Simulation summary

[DFT-r2SCAN] Nb2O3(201) (C2/c): work function Φ = 4.49 eV
[DFT-r2SCAN] Zr3Al/alumina interface (remark: a learned potential made the glass; this method failed a lab check: effective work function on HfO₂): effective workfunction Φ_eff = 3.618 eV
[DFT-r2SCAN] Ti2PbC MAX phase: wavelength of the dip in R(λ) = 490 nm, reflectance at the local minimum of the reflection spectrum = 45 %
[DFT-r2SCAN] MgTiIrGa (F-43m): mean atomic volume = 15.2 Å^3/atom
[DFT-r2SCAN] t-ZrO2: rms thermal displacement of Zr atoms parallel to c at 298 K = 0.064 Å, rms displacement of Zr perpendicular to c at 298 K = 0.066 Å, rms thermal displacement of O atoms parallel to c at 298 K = 0.072 Å, rms displacement of O perpendicular to c at 298 K = 0.085 Å
[DFT-r2SCAN] VMnRu2 (Fm-3m): C_abs/V of a small sphere in water (400–700 nm) = 7.2 μm²/μm³, C_abs/V of a small sphere in water (700–1350 nm) = 3.2 μm²/μm³
[DFT-r2SCAN] Sr4OF6 (P42/nmc), 300 K: frequency ω at which the normalized cumulative κL reaches 50% = 53 cm^-1, frequency ω at which the normalized cumulative κL reaches 90% = 129 cm^-1
[DFT-r2SCAN] BaPd (Cmcm), neutral Pd vacancy, Pd-rich: formation enthalpy = 1.06 eV
[DFT-r2SCAN] Y3NiAl3Ge2 (P-62m) (remark: without LO-TO splitting): highest optical phonon frequency at Γ = 337 cm^-1
[DFT-r2SCAN] La5Ge2Si (I4/mcm): electric field gradient (EFG) Vzz at germanium nuclei = 9.86 ×10²¹ V/m², EFG asymmetry parameter η at the Ge site = 0.44, magnitude of the Ge quadrupole coupling constant = 46.7 MHz, highest Ge NQR frequency = 7.66 MHz, EFG asymmetry parameter η at the Si site = 0.00
[DFT-r2SCAN] Ba2PdGe (Amm2): wavelength of the dip in R(λ) = 660 nm, reflectance at the local minimum of the reflection spectrum = 39 %
[DFT-r2SCAN] ScHf2NbC4 (P2/m): calculated bandgap energy = 0.00 eV